When hafnium zirconium manganese antimonide (Hf4ZrMnSb2) [I4/mcm] is calculated with r²SCAN, the nearest neighbours (Hf–Mn) is 2.75 Å, the nearest neighbours (Zr–Zr) is 2.76 Å and the nearest neighbours (Zr–Sb) is 2.91 Å.

When C5H6NO7V3 [P21] is calculated with r2SCAN+rVV10, the effective density of valence states at 300 K is 1.1e+21 per cm³ and the distance to the next valence band of its spin is 0.00 eV.

We ran r2SCAN+rVV10 on B0.58Ge0.18Si0.18Zn0.06O1.65 glass (remark: a learned potential made the glass; the cells have voids) and found that its electronic dielectric constant is 2.29 and its static dielectric constant is 4.29.

We ran r²SCAN on Hf6C4P [Cmcm] and found that its states at Fermi level with spin-orbit coupling is 0.16 per eV per atom and its cohesive energy with spin-orbit coupling is 7.48 eV/atom.

We ran r²SCAN on Sc2Co3Ir intermetallic [R-3m] and found that its volume is 13.9 Å³ per atom.

We ran r²SCAN on rubidium lanthanum gallium oxide (Rb2LaGaO4) [I-4] and found that its volume is 19.9 Å³ per atom.

We ran r²SCAN on rubidium potassium actinium fluoride (RbK2AcF6) [C2/m] and found that its electron mass (at 13° from c) is 0.60 m_e and its electron mass (across that direction) is 0.58 m_e.

When rubidium mercury indium chloride (RbHgInCl4) [P21/m] is calculated with r2SCAN+rVV10, the volume is 31.6 Å³ per atom.

We ran r2SCAN+rVV10 on Ba2AsSe5 [Cm] and found that its quadrupole coupling size (As) is 69.6 MHz and its highest NQR line (As) is 36.0 MHz.

When Sc4MgNi intermetallic [F-43m] is calculated with r²SCAN, the magnetisation is 0.13 T and the spin polarisation at Fermi level is 6 %.

We ran r²SCAN on WCrMnGa [F-43m] and found that its absorption of a small sphere in water (400 to 700 nm) is 5.4 μm²/μm³ and its absorption of a small sphere in water (700 to 1350 nm) is 2.0 μm²/μm³.

When the point defect Te_{Se} in Cu3Ga3Te4Se2 [C2] (2b site (0, 0.75, 0.5), under growth conditions most favorable to the defect) is calculated with r2SCAN+rVV10 with HSE06 band edges, the formation energy with Fermi level in mid gap is -0.09 eV.

We ran r2SCAN+U on copper ruthenium oxide (CuRuO4) [Pnc2] and found that its quadrupole coupling size (Ru) is 148 MHz and its highest NQR line (Ru) is 44.2 MHz.

We ran r2SCAN+rVV10 on potassium scandium tin bromide (KScSn2Br8) [P2/m] and found that its nearest neighbours (Sc–Br) is 2.66 Å, its nearest neighbours (Sn–Br) is 2.87 Å and its nearest neighbours (K–Br) is 3.13 Å.

We ran PET-OMAD-S (machine-learned potential) on In6GaPAs6 [R3m] and found that its volume is 27.1 Å³ per atom.

We ran HSE06 on SrTa2O6 (strontium metatantalate) [Pbcn] and found that its magnetic moment is 0.00 μB per atom.